First-principles data

We ran r2SCAN + spin-orbit coupling on C18H14N4O6Zn (P-1) and found that its spin-orbit-induced spin splitting in the valence band is 0.00 meV, its valence-band spin-splitting constant is 0.00 eV Å, its spin-orbit-induced spin splitting in the conduction band is 0.00 meV and its linear spin-splitting coefficient of the conduction band is 0.00 eV Å.
We ran r2SCAN + spin-orbit coupling on Ac(OH)Br2 (P21/m) and found that its spin-orbit-induced spin splitting in the valence band is 0.00 meV, its valence-band spin-splitting constant is 0.00 eV Å, its spin-orbit-induced spin splitting in the conduction band is 0.00 meV and its linear spin-splitting coefficient of the conduction band is 0.00 eV Å.
When Cs2PdI2Cl2 (Cmmm) is calculated with r2SCAN + spin-orbit coupling, the spin-orbit-induced spin splitting in the valence band is 0.00 meV, the valence-band spin-splitting constant is 0.00 eV Å, the spin-orbit-induced spin splitting in the conduction band is 0.00 meV and the linear spin-splitting coefficient of the conduction band is 0.00 eV Å.
We ran r2SCAN + spin-orbit coupling on K2YbMgP2 (P-4m2) and found that its spin-orbit-induced spin splitting in the valence band is 43 meV and its spin-orbit-induced spin splitting in the conduction band is 0.00 meV.
When ordered Cs1.5K0.5MoS4 (P-3m1) is calculated with r2SCAN + spin-orbit coupling, the spin-orbit-induced spin splitting in the valence band is 0.00 meV, the valence-band spin-splitting constant is 0.00 eV Å, the spin-orbit-induced spin splitting in the conduction band is 0.00 meV and the linear spin-splitting coefficient of the conduction band is 0.00 eV Å.
We ran r2SCAN + spin-orbit coupling on Rb2In2As2O (C2/m) and found that its spin-orbit-induced spin splitting in the valence band is 0.00 meV, its valence-band spin-splitting constant is 0.00 eV Å, its spin-orbit-induced spin splitting in the conduction band is 0.00 meV and its linear spin-splitting coefficient of the conduction band is 0.00 eV Å.
When InAlSe2 (Cm) is calculated with r2SCAN + spin-orbit coupling, the spin-orbit-induced spin splitting in the valence band is 41 meV, the spin-orbit-induced spin splitting in the conduction band is 0.00 meV and the linear spin-splitting coefficient of the conduction band is 0.21 eV Å.
We ran r2SCAN + spin-orbit coupling on AcBiOS2 (P4/nmm) and found that its spin-orbit-induced spin splitting in the valence band is 0.00 meV, its valence-band spin-splitting constant is 0.00 eV Å, its spin-orbit-induced spin splitting in the conduction band is 0.00 meV and its linear spin-splitting coefficient of the conduction band is 0.00 eV Å.
We ran r2SCAN + spin-orbit coupling on TlAcS2 (R-3m) and found that its spin-orbit-induced spin splitting in the valence band is 0.00 meV, its valence-band spin-splitting constant is 0.00 eV Å, its spin-orbit-induced spin splitting in the conduction band is 0.00 meV and its linear spin-splitting coefficient of the conduction band is 0.00 eV Å.
When LiBaPO4 (P63) is calculated with r2SCAN + spin-orbit coupling, the spin-orbit-induced spin splitting in the valence band is 5 meV and the spin-orbit-induced spin splitting in the conduction band is 0.00 meV.
When Cs4PdP2Se8 (P21/c) is calculated with r2SCAN + spin-orbit coupling, the spin-orbit-induced spin splitting in the valence band is 0.00 meV, the valence-band spin-splitting constant is 0.00 eV Å, the spin-orbit-induced spin splitting in the conduction band is 0.00 meV and the linear spin-splitting coefficient of the conduction band is 0.00 eV Å.
When C11H14N2O4 (P21) is calculated with r2SCAN + spin-orbit coupling, the spin-orbit-induced spin splitting in the valence band is 0.00 meV and the spin-orbit-induced spin splitting in the conduction band is 0.00 meV.
We ran r2SCAN + spin-orbit coupling on SrAl2O(BO3)2 (R32) and found that its spin-orbit-induced spin splitting in the valence band is 0.00 meV and its spin-orbit-induced spin splitting in the conduction band is 0.00 meV.
We ran r2SCAN + spin-orbit coupling on KZn2AcF8 (I-4) and found that its spin-orbit-induced spin splitting in the valence band is 1 meV and its spin-orbit-induced spin splitting in the conduction band is 0.00 meV.
We ran r2SCAN + spin-orbit coupling on GeIr2Se5 (P2/m) and found that its spin-orbit-induced spin splitting in the valence band is 0.00 meV, its valence-band spin-splitting constant is 0.00 eV Å, its spin-orbit-induced spin splitting in the conduction band is 0.00 meV and its linear spin-splitting coefficient of the conduction band is 0.00 eV Å.
When Ag2CdSnSe2S2 (Fmm2) is calculated with r2SCAN + spin-orbit coupling, the spin-orbit-induced spin splitting in the valence band is 3 meV, the valence-band spin-splitting constant is 0.11 eV Å, the spin-orbit-induced spin splitting in the conduction band is 6 meV and the linear spin-splitting coefficient of the conduction band is 0.53 eV Å.
When PbYCuTe3 (Cmcm) is calculated with r2SCAN + spin-orbit coupling, the spin-orbit-induced spin splitting in the valence band is 0.00 meV, the valence-band spin-splitting constant is 0.00 eV Å, the spin-orbit-induced spin splitting in the conduction band is 0.00 meV and the linear spin-splitting coefficient of the conduction band is 0.00 eV Å.
When Na2LuMoO4(PO4) (Ibca) is calculated with r2SCAN + spin-orbit coupling, the spin-orbit-induced spin splitting in the valence band is 0.00 meV, the valence-band spin-splitting constant is 0.00 eV Å, the spin-orbit-induced spin splitting in the conduction band is 0.00 meV and the linear spin-splitting coefficient of the conduction band is 0.00 eV Å.
When CsBiBe2Cl8 (R-3) is calculated with r2SCAN + spin-orbit coupling, the spin-orbit-induced spin splitting in the valence band is 0.00 meV, the valence-band spin-splitting constant is 0.00 eV Å, the spin-orbit-induced spin splitting in the conduction band is 0.00 meV and the linear spin-splitting coefficient of the conduction band is 0.00 eV Å.
When KNaCeF6 (P-3) is calculated with r2SCAN + spin-orbit coupling, the spin-orbit-induced spin splitting in the valence band is 0.00 meV, the valence-band spin-splitting constant is 0.00 eV Å, the spin-orbit-induced spin splitting in the conduction band is 0.00 meV and the linear spin-splitting coefficient of the conduction band is 0.00 eV Å.
We ran r2SCAN + spin-orbit coupling on strontium hexafluorozirconate (R-3m) and found that its spin-orbit-induced spin splitting in the valence band is 0.00 meV, its valence-band spin-splitting constant is 0.00 eV Å, its spin-orbit-induced spin splitting in the conduction band is 0.00 meV and its linear spin-splitting coefficient of the conduction band is 0.00 eV Å.
When Rb2KAg3As2 (R-3m) is calculated with r2SCAN + spin-orbit coupling, the spin-orbit-induced spin splitting in the valence band is 0.00 meV, the valence-band spin-splitting constant is 0.00 eV Å, the spin-orbit-induced spin splitting in the conduction band is 0.00 meV and the linear spin-splitting coefficient of the conduction band is 0.00 eV Å.
We ran r2SCAN + spin-orbit coupling on BeAlH5 (P21) and found that its spin-orbit-induced spin splitting in the valence band is 0.00 meV and its spin-orbit-induced spin splitting in the conduction band is 0.00 meV.
When Ca3Sn2 (P43212) is calculated with r2SCAN + spin-orbit coupling, the spin-orbit-induced spin splitting in the valence band is 23 meV and the spin-orbit-induced spin splitting in the conduction band is 2 meV.
We ran r2SCAN + spin-orbit coupling on BaZr(PO4)2 (P-3) and found that its spin-orbit-induced spin splitting in the valence band is 0.00 meV, its valence-band spin-splitting constant is 0.00 eV Å, its spin-orbit-induced spin splitting in the conduction band is 0.00 meV and its linear spin-splitting coefficient of the conduction band is 0.00 eV Å.
We ran r2SCAN + spin-orbit coupling on C15H10ClNO2 (P-1) and found that its spin-orbit-induced spin splitting in the valence band is 0.00 meV, its valence-band spin-splitting constant is 0.00 eV Å, its spin-orbit-induced spin splitting in the conduction band is 0.00 meV and its linear spin-splitting coefficient of the conduction band is 0.00 eV Å.
We ran r2SCAN + spin-orbit coupling on Cs2KScSb2 (Ibam) and found that its spin-orbit-induced spin splitting in the valence band is 0.00 meV, its valence-band spin-splitting constant is 0.00 eV Å, its spin-orbit-induced spin splitting in the conduction band is 0.00 meV and its linear spin-splitting coefficient of the conduction band is 0.00 eV Å.
When RbZnScBr6 (P312) is calculated with r2SCAN + spin-orbit coupling, the spin-orbit-induced spin splitting in the valence band is 14 meV, the valence-band spin-splitting constant is 0.06 eV Å and the spin-orbit-induced spin splitting in the conduction band is 0.00 meV.
When RbZn2P3O10 (C2/c) is calculated with r2SCAN + spin-orbit coupling, the spin-orbit-induced spin splitting in the valence band is 0.00 meV, the valence-band spin-splitting constant is 0.00 eV Å, the spin-orbit-induced spin splitting in the conduction band is 0.00 meV and the linear spin-splitting coefficient of the conduction band is 0.00 eV Å.
When sodium hexabromoplatinate(IV) (R-3) is calculated with r2SCAN + spin-orbit coupling, the spin-orbit-induced spin splitting in the valence band is 0.00 meV, the valence-band spin-splitting constant is 0.00 eV Å, the spin-orbit-induced spin splitting in the conduction band is 0.00 meV and the linear spin-splitting coefficient of the conduction band is 0.00 eV Å.
When HfSi2O6 (C2/c) is calculated with r2SCAN + spin-orbit coupling, the spin-orbit-induced spin splitting in the valence band is 0.00 meV, the valence-band spin-splitting constant is 0.00 eV Å, the spin-orbit-induced spin splitting in the conduction band is 0.00 meV and the linear spin-splitting coefficient of the conduction band is 0.00 eV Å.
When Ba2ScVO6 (Fm-3m) is calculated with r2SCAN + spin-orbit coupling, the spin-orbit-induced spin splitting in the valence band is 0.00 meV, the valence-band spin-splitting constant is 0.00 eV Å, the spin-orbit-induced spin splitting in the conduction band is 0.00 meV and the linear spin-splitting coefficient of the conduction band is 0.00 eV Å.